Simulation summary

We ran r²SCAN on Na4MgU3N8 (R-3m) and found that its conventional cell volume (hexagonal axes) is 678.2 Å³ and its number of atoms in the cell is 48.
We ran PBEsol on Y2O2Te (I4/mmm) and found that its conventional cell volume (Z = 2) is 185.3 Å³ and its volume per atom is 18.53 Å³.
When HfSnO4 (P21/c) is calculated with r²SCAN, the conventional cell volume (12 atoms) is 147.6 Å³.
We ran PBE on RbPb2Cl5 (P21/c) and found that its conventional cell volume is 972.8 Å³ and its number of atoms in the cell is 32.
We ran r²SCAN on Sc2Pd2Pb (P4/mbm) and found that its conventional cell volume is 194.7 Å³, its number of atoms in the cell is 10 and its volume per atom is 19.47 Å³.
We ran rev-vdW-DF2 on Ge2Bi3SbSe8 (Pm) and found that its conventional cell volume (Z = 1) is 378.0 Å³.
We ran PBE on RuMnO4 (Cmmm) (remark: doubtful) and found that its conventional cell volume (Z = 2) is 121.3 Å³.
We ran PET-OMat-S (machine-learned potential) on Ru2RhAl3 (Pmmm) and found that its conventional cell volume (Z = 2) is 162.3 Å³ and its volume per atom is 13.52 Å³.